* triclinic YNbPd₂Se₅ (No. 2): r2SCAN+rVV10 unit cell volume 1610 Å³, number of atoms in the cell 72
* trigonal Fe₈RuNi (No. 156): PET-OMat-S (machine-learned potential) conventional cell volume (Z = 1) 107.9 Å³
* cubic Li₂CdSn (No. 225): DFT (PBE) conventional cell volume 300.9 Å³, number of atoms in the cell 16
* scheelite-type AgReO₄: r2SCAN meta-GGA volume of the unit cell (Z = 4) 333.6 Å³
* hexagonal HfZrN₂ (No. 194): r2SCAN meta-GGA volume of the conventional unit cell 95.04 Å³, number of atoms in the cell 8
* monoclinic TiCl₄ (No. 13): PBE+D3(BJ) volume of the conventional unit cell 248.0 Å³, number of formula units Z 2
* monoclinic B₂ClBr₅ (No. 6): r2SCAN+D3(BJ) conventional cell volume 239.9 Å³, number of formula units Z 1
* B20 RuGe (No. 198): vdW-DF3-opt2 cell volume 115.0 Å³, number of formula units Z 4, volume per atom 14.38 Å³
* tetragonal Ba₁₆Sr₇PtU₈O₄₈ (No. 87): r2SCAN meta-GGA unit cell volume 2752 Å³, number of atoms in the cell 160
* monoclinic CaMn₂Bi₂ (No. 11): HSE06 hybrid DFT (remark: not the ground state) unit cell volume (10 atoms) 279.5 Å³
* monoclinic Cu₂InScO₄ (No. 10): vdW-DF-C09 cell volume V (8 atoms) 106.5 Å³, volume per atom 13.31 Å³
* monoclinic CrSbF₁₀ (No. 14): r2SCAN+U+rVV10 unit cell volume (Z = 4) 618.7 Å³, volume per atom 12.89 Å³
* rhombohedral NiMnO₂ (No. 166): DFT (PBE) conventional cell volume (hexagonal axes, 12 atoms) 118.9 Å³
* monoclinic Sr₁₉Ga₉N₉ (No. 12): r2SCAN+rVV10 unit cell volume 3675 Å³, number of formula units Z 4, volume per atom 24.83 Å³
* tetragonal C₈H₃₂N₄O₁₆P₄ (No. 82): HSE06+D3(BJ) unit-cell volume (128 atoms) 1118 Å³, volume per atom 8.732 Å³
* orthorhombic CaIn₂Te₄ (No. 66): r2SCAN meta-GGA unit cell volume 976.6 Å³, number of atoms in the cell 28
* orthorhombic GeSc₂SeTe₃ (No. 44): DFT (PBE) unit cell volume 390.7 Å³, number of atoms in the cell 14
* CuO2F (C2221): rev-vdW-DF2 unit cell volume 171.9 Å³, number of atoms in the cell 16, volume per atom 10.74 Å³
* tetragonal ScGeMoO₆ (No. 102): r2SCAN+U volume of the conventional unit cell (Z = 2) 193.9 Å³, volume per atom 10.77 Å³
* orthorhombic Na₃TaSe₂S₂ (No. 42): r2SCAN+rVV10 volume of the unit cell (32 atoms) 768.3 Å³
* tetragonal LaCuOS (No. 129): HSE06 hybrid DFT unit cell volume 135.8 Å³, number of atoms in the cell 8
* monoclinic Cd₂C₃ (No. 12): HSE06 hybrid DFT unit cell volume (10 atoms) 150.6 Å³
* cubic Na₂PdHg (No. 216): r2SCAN meta-GGA unit cell volume 319.5 Å³, number of formula units Z 4
* cubic Cr₄Fe₈Al₃Ga (No. 215): r2SCAN meta-GGA unit cell volume 202.1 Å³, number of formula units Z 1